With r2SCAN meta-GGA, we obtain for TaPd4Pt (space group C2/m, No. 12) a d_NN(Pd–Pd) of 2.74 angstrom, a d_NN(Ta–Pd) of 2.76 angstrom and a d_NN(Ta–Pt) of 2.77 angstrom.

With r2SCAN meta-GGA, we obtain for MnP-type RuP a d_NN(Ru–P) of 2.33 angstrom.

Calculations on Fe3Al4 (space group I4/mmm, No. 139) with r2SCAN meta-GGA yield a d_NN(Fe–Fe) of 2.48 angstrom and a d_NN(Fe–Al) of 2.49 angstrom.

Calculations on La2Rh3ZnAs4 (space group P-4m2, No. 115) with r2SCAN meta-GGA yield a d_NN(Rh–As) of 2.46 angstrom, a d_NN(Zn–As) of 2.58 angstrom and a d_NN(La–As) of 3.26 angstrom.

Calculations on Rb2Cu(H2P2O7)2·2H2O (space group P-1, No. 2) with r2SCAN+U yield a d_NN(H–O) of 0.97 angstrom, a d_NN(P–O) of 1.50 angstrom, a d_NN(Cu–O) of 1.97 angstrom and a d_NN(Rb–O) of 2.94 angstrom.

Calculations on Li6Co2OF11 (space group P1, No. 1) with r2SCAN+U yield a d_NN(Co–O) of 1.64 angstrom, a d_NN(Li–F) of 1.79 angstrom and a d_NN(Co–F) of 1.82 angstrom.

With r2SCAN meta-GGA, we obtain for ScMg3Zn8 (space group P3m1, No. 156) a d_NN(Zn–Zn) of 2.52 angstrom, a d_NN(Mg–Zn) of 2.99 angstrom and a d_NN(Sc–Zn) of 2.99 angstrom.

With r2SCAN+rVV10, we obtain for CsAuThTe3 (space group Cmcm, No. 63) a d_NN(Au–Te) of 2.77 angstrom, a d_NN(Th–Te) of 3.11 angstrom and a d_NN(Cs–Te) of 3.78 angstrom.

Calculations on Hf2MnIr (space group P4/mmm, No. 123) with r2SCAN meta-GGA yield a d_NN(Hf–Ir) of 2.78 angstrom and a d_NN(Hf–Mn) of 2.78 angstrom.

Calculations on Ba3Rh (space group Cmcm, No. 63) with r2SCAN+rVV10 yield a d_NN(Ba–Rh) of 3.01 angstrom.

Calculations on Cs2NpBr2Cl4 (space group I4/mmm) with r2SCAN+rVV10 yield a d_NN(Np–Cl) of 2.60 angstrom, a d_NN(Np–Br) of 2.76 angstrom and a d_NN(Cs–Cl) of 3.77 angstrom.

Calculations on LaYSc2Co (space group P4/mmm, No. 123) with r2SCAN meta-GGA yield a d_NN(Sc–Co) of 2.52 angstrom, a d_NN(Y–Co) of 2.62 angstrom and a d_NN(La–Y) of 3.56 angstrom.

With r2SCAN+U, we obtain for LiMnPaO5 (space group C2/c, No. 15) a d_NN(Li–O) of 1.78 angstrom, a d_NN(Mn–O) of 1.88 angstrom and a d_NN(Pa–O) of 2.13 angstrom.

Calculations on C9H7BrCuN3O2 (space group P-1, No. 2) with r2SCAN+rVV10 yield a d_NN(O–H) of 1.02 angstrom, a d_NN(C–H) of 1.08 angstrom, a d_NN(C–O) of 1.24 angstrom, a d_NN(C–N) of 1.31 angstrom, a d_NN(C–C) of 1.38 angstrom and a d_NN(Cu–N) of 1.92 angstrom.

Calculations on InAlF6 (space group R-3) with r2SCAN meta-GGA yield a d_NN(Al–F) of 1.81 angstrom and a d_NN(In–F) of 2.08 angstrom.

Calculations on Ba4Au (space group Cm, No. 8) with r2SCAN meta-GGA yield a d_NN(Ba–Au) of 3.40 angstrom.